We ran PBEsol on Pd4In in P-6m2 and found that its unit cell volume (Z = 2) is 158.2 Å³. We ran PBEsol on W2TaN3 in R32 and found that its unit cell volume (hexagonal axes, 18 atoms) is 184.3 Å³ and its volume per atom is 10.24 Å³.